Calculated properties

DFT (r2SCAN) predicts that TiNiSi-type AlPdY has a calculated band gap of 0.00 eV.
HSE06+SOC predicts that holes in chalcopyrite GaCuS2 has a S (300 K, doping 1e+18 cm⁻³) of 514 μV/K, a S (300 K, doping 1e+19 cm⁻³) of 324 μV/K, a S (300 K, doping 1e+20 cm⁻³) of 173 μV/K and a S (300 K, doping 1e+21 cm⁻³) of 71 μV/K.